{"formula": "orthorhombic W2Rh5Pt", "sg": "Amm2", "xc": "r²SCAN", "volume [Å³ per atom]": 14}
{"formula": "monoclinic Au2HgSiSSe3", "sg": "Cm", "xc": "HSE06", "volume [Å³ per atom]": 26}
{"formula": "monoclinic In3Al2N3P2", "sg": "Cm", "xc": "PBEsol", "volume [Å³ per atom]": 17}
{"formula": "rhombohedral Th2SI2", "sg": "R-3m", "xc": "rev-vdW-DF2", "volume [Å³ per atom]": 32}
{"formula": "cubic LiB32P32", "sg": "P-43m", "xc": "r2SCAN+rVV10", "volume [Å³ per atom]": 12}
{"formula": "rhombohedral AgIn3Sn2S8", "sg": "R3m", "xc": "r²SCAN", "volume [Å³ per atom]": 24}
{"formula": "orthorhombic Ni3Ir2Ga3", "sg": "Cmmm", "xc": "r²SCAN", "volume [Å³ per atom]": 13}
{"formula": "trigonal InSnSb", "sg": "P3m1", "case": "+0.75% [0001] uniaxial strain", "xc": "HSE06", "volume [Å³ per atom]": 30}
{"formula": "monoclinic Cu2ZnSiTeS3", "sg": "Cm", "xc": "r2SCAN+rVV10", "volume [Å³ per atom]": 20}
{"formula": "rhombohedral RbTl2LaCl6", "sg": "R3", "xc": "r2SCAN+rVV10", "volume [Å³ per atom]": 35}
{"formula": "half-Heusler TiPtGe", "sg": "F-43m", "case": "+3% biaxial strain in the (110) plane", "xc": "r²SCAN", "volume [Å³ per atom]": 18}
{"formula": "ScAu2Zn", "sg": "Fm-3m", "xc": "r²SCAN", "volume [Å³ per atom]": 17}